Simulation summary

Sr5PbTe6 [P-31m]; HSE; calculated band gap 2.8 eV
Li2BaSiO4 [P6_3cm]; r²SCAN; highest phonon frequency 988 cm-1; highest longitudinal phonon frequency at gamma 988 cm-1; mean phonon frequency 418 cm-1; Debye temperature of the mean phonon frequency 803 K; widest phonon gap 138 cm-1; zero point energy 77.8 meV/atom
Cu2HgSiTeS3 [Cm]; r²SCAN; field gradient Vzz (Cu) 1.91 ×10²¹ V/m²; field gradient's asymmetry (Cu) 0.13; quadrupole coupling size (Cu) 10.2 MHz; highest NQR line (Cu) 5.10 MHz; field gradient Vzz (Si) 0.81 ×10²¹ V/m²
Y6NiIr [Pmc2_1]; r²SCAN; calculated band gap 0.0 eV